First-principles data

When AgBO4Zn2 (I-42m, No. 121) (at 600 kelvin) is calculated with DFT (r2SCAN), the phonon frequency at which cumulative κ_lat reaches 50% of the total is 57 1/cm and the phonon frequency at which cumulative κ_lat reaches 90% of the total is 186 1/cm.